First-principles data

Calculations on Ni2LiSi (No. 225) with r2SCAN+rVV10 yield a volume of the unit cell of 164.6 Å³ and a number of atoms in the cell of 16.
With DFT (r2SCAN), we obtain for CuAgV3 (No. 107) a cell volume (Z = 2) of 136.5 Å³.
Calculations on ordered Hf0.5Ti0.5O2 (No. 12) with DFT-PBEsol (remark: doubtful) yield a volume of the conventional unit cell of 300.2 Å³ and a number of atoms in the cell of 24.
With DFT-PBEsol, we obtain for In2Al5GaB2P10 (Cm) a cell volume of 783.5 Å³ and a number of formula units Z of 2.
With DFT-PBEsol, we obtain for MgNi2O4 (Fd-3m) a unit cell volume of 549.0 Å³ and a number of formula units Z of 8.
Calculations on Ag4Co2F9 (C2/c) with r2SCAN+U yield a unit cell volume (Z = 4) of 847.8 Å³.
With DFT (LDA), we obtain for Cd2Pb2S3Te (No. 8) (remark: doubtful: it relaxed to a cell whose proportions differ from the given one's by over 8%) a cell volume V of 381.9 Å³ and a number of formula units Z of 2.
Calculations on MoV (No. 65) with DFT-PBEsol yield a unit-cell volume (4 atoms) of 56.40 Å³ and a volume per atom of 14.10 Å³.
Calculations on Ga3BIn (No. 221) with DFT-PBEsol yield a volume of the conventional unit cell (5 atoms) of 88.48 Å³.
Calculations on Zn12Cu6Ni (No. 148) with r2SCAN+rVV10 yield a cell volume V (hexagonal axes, Z = 3) of 733.0 Å³.
Calculations on Ca2YNbO6 (Cc) with DFT-PBE yield a volume of the conventional unit cell of 613.1 Å³ and a number of atoms in the cell of 40.
With DFT (r2SCAN), we obtain for SnLa2O (No. 122) a unit cell volume of 441.3 Å³, a number of formula units Z of 4 and a volume per atom of 27.58 Å³.